Compound	System	Method	Lowest calculated energy vs. the NN pair (charge +1, separation 3.61 Å) [eV]
3C-CSi	nitrogen–carbon complex (NC–CSi)	DFT (r2SCAN)	0.11